Computed values

Ta3NbCo8Ga4 in Pm-3m by DFT (PBEsol) → unit cell volume 203.0 Å³, number of formula units Z 1
LaIn3 in Pm-3m by DFT (r2SCAN) → cell volume V 108.0 Å³, number of atoms in the cell 4